Q: What does r2SCAN+U give for Ca5VO6 (C2/m)?
A: The avg. Bader charge (Ca) is 1.51 e, the avg. Bader charge (V) is 1.47 e and the avg. Bader charge (O) is -1.51 e.

Q: What does r2SCAN give for rhombohedral Au4GaMg2Sn (R-3m)?
A: The volume-normalised absorption cross-section of a small spherical particle in water over 400–700 nm is 8.3 μm²/μm³ and the volume-normalised absorption cross-section of a small spherical particle in water over 700–1350 nm is 2.2 μm²/μm³.

Task: estimate the HSE06 result for rhombohedral BrClHPa (R3m).
Answer: theoretical VBM–CBM gap 0.18 eV

Task: estimate the r2SCAN result for rhombohedral BBrEu2N2 (R-3m).
Answer: electron density-of-states effective mass 0.34 m_e, Nc at room temperature 5.1e+18 per cm³, energy separation to the next conduction band of the same spin 1.59 eV, energy of the opposite-spin conduction band minimum above the CBM 0.17 eV, effective hole mass 19 m_e and mdh* 21 m_e

Task: estimate the r2SCAN result for orthorhombic Ge3Mn2PtSc3 (Amm2).
Answer: net magnetic moment μ 0.00 μB per atom

Q: What does r2SCAN+rVV10 give for a film of Re(0001) on Zr-terminated CaZrO3(010) (remark: this method failed a lab check: a work of adhesion's change between two substrates)?
A: The ideal work of separation is 1.83 J/m^2, the work of adhesion Wad (at most 2γ_metal) is 1.83 J/m^2 and the contact angle is 115 °.

Q: What does PBEsol give for monoclinic BaMgSr2Te4 (P2/m)?
A: The heat of formation is -1.43 eV/atom.

Task: estimate the r2SCAN with HSE06 band edges result for the Si_As defect in monoclinic As2HfO7 (P21/c) (4e site (0.28, 0.69, 0.57)) (remark: further charges may be stable).
Answer: emission FWHM at room temperature for electron capture in charge state 0 0.83 eV

Task: estimate the r2SCAN result for Sr3Pd2 (R-3).
Answer: G 15.8 GPa, modulus of elasticity 40.5 GPa, Poisson's ratio 0.28, ρ_calc 5.08 g/cm^3, incompressibility K 30.1 GPa and universal anisotropy index (5G_V/GR + KV/KR − 6) 0.12

Task: estimate the PBEsol+SOC result for cubic FeMnMoZn (F-43m).
Answer: average DOS within approximately ±0.2 eV of the Fermi level 0.944 states/eV per atom, maximum site-projected spin moment 0.728 μB and maximum absolute local orbital moment 0.023 μB

Task: estimate the r2SCAN result for tetragonal Cr5V4 (I4/mmm).
Answer: V–Cr nearest-neighbor distance 2.53 Å and NN Cr–Cr separation 2.55 Å

Q: What does r2SCAN give for rhombohedral ordered Mg1.5Zn3.5Ag (R-3m)?
A: The mean Bader basin volume V_Bader of Mg is 7.0 Å3, the mean Bader basin volume V_Bader of Ag is 22.1 Å3 and the mean Bader basin volume V_Bader of Zn is 18.9 Å3.

Task: estimate the PBEsol result for orthorhombic Fe3Ir2Ni6Pd (Pmm2) (+1.2% equibiaxial strain in (001)).
Answer: cell length a 3.630 Å, b 3.659 Å, unit-cell edge length c 10.67 Å, ρ_calc 11.84 g/cm^3, mean nearest-neighbor separation 2.510 Å and distance from nickel to the closest atom in its first coordination shell 2.449 Å

Task: estimate the PET-MAD-S 1.6 (machine-learned potential) result for monoclinic Au2HgSSe3Si (Cm).
Answer: Voigt–Reuss–Hill shear modulus 10.75 GPa, Hill Young's modulus EH 27.92 GPa, Poisson's ratio (Voigt–Reuss–Hill average) 0.298, polycrystalline longitudinal sound velocity 2.244 km/s, polycrystalline transverse sound velocity 1.203 km/s and θD from the mean sound velocity 136.9 K

Q: What does r2SCAN shifted to the HSE06 gap + SOC give for monoclinic PbCPH6Br3 (Pm)?
A: The refractive index at 589 nm in a direction 38° from the a axis is 2.37, the nb(589 nm) is 2.45 and the n (λ = 589 nm, E at 32° to c) is 2.51.

Task: estimate the r2SCAN+rVV10 shifted to the HSE06 gap result for BaSrCdBiAs (Cmc21).
Answer: refractive index along the a axis at 589 nm 3.93, nb(589 nm) 3.81 and nc(589 nm) 3.97

Task: estimate the r2SCAN + SOC result for electrons in CsCu3O2 (P-3m1).
Answer: maximum PF/τ at room temperature with a Seebeck coefficient of at least 100 μV/K in magnitude 13 ×10¹⁰ W/(m K² s)

Q: What does HSE06 give for KLiCrO4 (Pna21)?
A: The theoretical VBM–CBM gap is 4.29 eV.

Q: What does r2SCAN give for V2FeNi (P4/mmm)?
A: The EFG tensor eigenvalue Vzz for Ni is 0.08 ×10²¹ V/m², the (Vxx − Vyy)/Vzz at the Ni site is 0.00, the modulus of the nickel nuclear quadrupole coupling e²Qq/h is 0.323 MHz and the highest nuclear quadrupole resonance frequency of nickel is 0.161 MHz.

Q: What does r2SCAN give for Ba3InSn2O9 (P-3m1)?
A: The n(Sn 5s) per atom summed over filled states is 0.6, the centre of gravity of the occupied Sn 5s states with respect to the Fermi energy is -6.32 eV, the n(Sn 5p) per atom summed over filled states is 0.9, the centre of gravity of the occupied Sn 5p states with respect to the Fermi energy is -3.57 eV, the n(O 2p) per atom summed over filled states is 5.1 and the centre of gravity of the occupied O 2p states with respect to the Fermi energy is -1.52 eV.

Q: What does HSE06 give for tetragonal ordered Mg0.5Zn0.5S (I-42d) (at a pressure of 4 GPa)?
A: The theoretical minimum direct energy gap is 4.200 eV.

Q: What does r2SCAN give for RbPdTeO6 (P312)?
A: The mean Bader basin volume V_Bader of Rb is 27.2 Å3, the mean Bader basin volume V_Bader of Pd is 10.7 Å3, the mean Bader basin volume V_Bader of Te is 8.9 Å3 and the mean Bader basin volume V_Bader of O is 15.5 Å3.

Task: estimate the r2SCAN result for Ba2Pt4Ge3Bi (P-4m2).
Answer: heat of formation -0.74 eV/atom

Task: estimate the r2SCAN+U result for monoclinic B2O4V(010) surface (C2/c) (terminated by VO2 over 2 B).
Answer: occupied surface-state energy relative to the VBM 0.26 eV, E_CBM − ESS (lowest unoccupied surface state) 1.02 eV and average surface stress (fxx + fyy)/2 (positive in tension) -0.5 N/m